hybrid DFT (HSE06) predicts that Sb3GaP4 in Pm has a density of states within about 0.2 eV of the Fermi level of 0.246 states/eV per atom.
DFT (r2SCAN) predicts that BaSr2Ga2Ge2 in Immm has a colour CIELAB (L*) of 72, a colour CIELAB (a*) of -3, a colour CIELAB (b*) of -2 and a colour CIELAB (C*) of 3.